Calculated properties

With r2SCAN+U, we obtain for Zn2Fe3CrO8 [No. 166] (T = 600 K) a frequency at which the normalised accumulated lattice thermal conductivity for 100 nm crystallites reaches 50% of 90 cm^-1 and a frequency at which the normalised accumulated lattice thermal conductivity for 100 nm crystallites reaches 90% of 234 cm^-1.
Calculations on Mg2SnSiAs4 [I-4] (at 300 K) with r2SCAN+rVV10 yield a frequency at which the normalised accumulated lattice thermal conductivity for 100 nm crystallites reaches 50% of 58 cm^-1 and a frequency at which the normalised accumulated lattice thermal conductivity for 100 nm crystallites reaches 90% of 132 cm^-1.
Calculations on BaAl2SiS6 [No. 1] (T = 600 K) with DFT (r2SCAN) yield a frequency at which the normalised accumulated lattice thermal conductivity for 100 nm crystallites reaches 50% of 54 cm^-1 and a frequency at which the normalised accumulated lattice thermal conductivity for 100 nm crystallites reaches 90% of 348 cm^-1.
Calculations on lanthanum monosilicate [No. 15] (T = 600 K) with DFT (r2SCAN) yield a frequency at which the normalised accumulated lattice thermal conductivity for 100 nm crystallites reaches 50% of 44 cm^-1 and a frequency at which the normalised accumulated lattice thermal conductivity for 100 nm crystallites reaches 90% of 401 cm^-1.
With r2SCAN+U, we obtain for BiMnO(PO4) [P-1] (at 300 K) a frequency at which the normalised accumulated lattice thermal conductivity for 100 nm crystallites reaches 50% of 48 cm^-1 and a frequency at which the normalised accumulated lattice thermal conductivity for 100 nm crystallites reaches 90% of 225 cm^-1.
Calculations on GaPSeS3 [No. 1] (T = 300 K) with DFT (r2SCAN) yield a frequency at which the normalised accumulated lattice thermal conductivity for 100 nm crystallites reaches 50% of 55 cm^-1 and a frequency at which the normalised accumulated lattice thermal conductivity for 100 nm crystallites reaches 90% of 108 cm^-1.
Calculations on Ba2ScGaO5 [Imma] (at 300 K) with DFT (r2SCAN) yield a frequency at which the normalised accumulated lattice thermal conductivity for 100 nm crystallites reaches 50% of 71 cm^-1 and a frequency at which the normalised accumulated lattice thermal conductivity for 100 nm crystallites reaches 90% of 342 cm^-1.
Calculations on NaBa4Sb3O12 [No. 229] (T = 300 K) with DFT (r2SCAN) yield a frequency at which the normalised accumulated lattice thermal conductivity for 100 nm crystallites reaches 50% of 74 cm^-1 and a frequency at which the normalised accumulated lattice thermal conductivity for 100 nm crystallites reaches 90% of 266 cm^-1.
With r2SCAN+U, we obtain for Ni2FeSbO6 [No. 146] (T = 600 K) a frequency at which the normalised accumulated lattice thermal conductivity for 100 nm crystallites reaches 50% of 98 cm^-1 and a frequency at which the normalised accumulated lattice thermal conductivity for 100 nm crystallites reaches 90% of 223 cm^-1.
Calculations on GeSi2As3 [No. 12] (T = 300 K) with r2SCAN+rVV10 yield a frequency at which the normalised accumulated lattice thermal conductivity for 100 nm crystallites reaches 50% of 80 cm^-1 and a frequency at which the normalised accumulated lattice thermal conductivity for 100 nm crystallites reaches 90% of 134 cm^-1.
With r2SCAN+rVV10, we obtain for RbSc5Te8 [No. 12] (T = 600 K) a frequency at which the normalised accumulated lattice thermal conductivity for 100 nm crystallites reaches 50% of 49 cm^-1 and a frequency at which the normalised accumulated lattice thermal conductivity for 100 nm crystallites reaches 90% of 197 cm^-1.
Calculations on Ba3Te2Se [P-3m1] (at 600 K) with r2SCAN+rVV10 yield a frequency at which the normalised accumulated lattice thermal conductivity for 100 nm crystallites reaches 50% of 51 cm^-1 and a frequency at which the normalised accumulated lattice thermal conductivity for 100 nm crystallites reaches 90% of 85 cm^-1.